Simulation summary

TiNbMoCo [No. 216] | BEEF-vdW | conventional cell volume (Z = 4): 241.8 Å³